VMoPt$_{6}$ (space group C2/m, monoclinic) was studied in r²SCAN, where its resistivity times mean free path along worst axis equals 20.7 ×10⁻¹⁶ Ω m².

Within r²SCAN, Ir2NiGa (space group P4/mmm) is found to have a plasma frequency of 3.71 eV, a rms Fermi velocity of 3.51 ×10⁵ m/s, a resistivity times mean free path of 14.7 ×10⁻¹⁶ Ω m², a lowest plasma frequency of 3.35 eV, a highest plasma frequency of 4.34 eV and a resistivity times mean free path along best axis of 10.3 ×10⁻¹⁶ Ω m².

Within r²SCAN+D3(BJ)+SOC, Na2LaSbTe3S (space group Pm) is found to have a volume of 30.6 Å³ per atom.

Y2MgAu4Si3 (space group P-4m2) was studied in r²SCAN, where its elastic constant (C11) equals 178 GPa, its elastic constant (C12) equals 68.2 GPa, its elastic constant (C13) equals 91.6 GPa, its elastic constant (C33) equals 168 GPa, its elastic constant (C44) equals 47.5 GPa and its elastic constant (C66) equals 50.2 GPa.

Within r²SCAN with HSE06 band edges, La on Sr's site in Sr3WN4 (space group Pmn21) (site 4b at 0.24 0.33 0.5) is found to have a unpaired electrons (charge +1) of 0.00 and a unpaired electrons (charge 0) of 1.

ordered In$_{0.5}$Al$_{0.5}$Se$_{0.5}$S$_{0.5}$ (space group Cm, monoclinic) was studied in r²SCAN (remark: doubtful: the cell and its end members may not have kept one structure), where its energy of mixing from InAlS2 and InAlSe2 in the C2/m structure equals 4.222 meV/atom.

Within r²SCAN+rVV10, Sr4Ta2O9 (space group P-3c1) is found to have a net moment of 0.00 μB per atom.

Nb$_{2}$Co$_{4}$P$_{3}$ (space group P$\bar{6}$2m, hexagonal) was studied in r²SCAN, where its elastic constant (C11) equals 409 GPa, its elastic constant (C12) equals 171 GPa, its elastic constant (C13) equals 167 GPa, its elastic constant (C33) equals 373 GPa and its elastic constant (C44) equals 137 GPa.

HfTaNb (space group I4mm, tetragonal) was studied in GGA-PBEsol, where its density equals 13.27 g/cm³, its mean distance to the nearest neighbour equals 2.827 Å, its lattice constant a equals 3.341 Å, its lattice constant c equals 10.14 Å and its mean distance from the Hf site to its 14 nearest neighbours equals 3.125 Å.

Within r²SCAN, ZnSb2O4 (space group P42/mbc) is found to have a calculated Kane energy of the transition across the least direct gap of 0.07 eV.

Valence-band holes in CuRhS$_{2}$ (space group R$\bar{3}$m, rhombohedral) was studied in r²SCAN+SOC (remark: The undoped crystal's own electrons and holes change the coefficient by 10 μV/K or more up to 10¹⁸ per cm³ at 600 K and up to 10¹⁹ at 900 K, and the second set's often at heavier doping and lower temperature too. Those values, of which some even have their sign reversed, hang on the gap, and on giving electrons and holes the same relaxation time. r2SCAN usually makes a gap too narrow. HSE06 gives these bands a gap of 1.65 eV), where its Seebeck coefficient at 600 K (doping 1e+18 per cm³) equals 748 μV/K, its Seebeck coefficient at 600 K (doping 1e+19 per cm³) equals 573 μV/K, its Seebeck coefficient at 600 K (doping 1e+20 per cm³) equals 375 μV/K and its Seebeck coefficient at 600 K (doping 1e+21 per cm³) equals 179 μV/K.

Within r²SCAN+SOC, TaPtAl (space group F$\bar{4}$3m, cubic) (remark: The undoped crystal's own electrons and holes change the coefficient by 10 μV/K or more up to 10¹⁸ per cm³ at 600 K and up to 10¹⁹ at 900 K, and the second set's often at heavier doping and lower temperature too. Those values hang on the gap, and on giving electrons and holes the same relaxation time. HSE06 gives these bands a gap of 1.12 eV) is found to have a undoped Seebeck coefficient with scattering by density of states (600 K) of -514 μV/K and a undoped Seebeck coefficient with scattering by density of states (900 K) of -347 μV/K.